DFT results

| Compound | Method | ΔE vs. initial structure [eV] |
|---|---|---|
| Si: the Si(001) surface with 2 Sn and 1 H added, structure 5a5961 | PBEsol | 0.34 |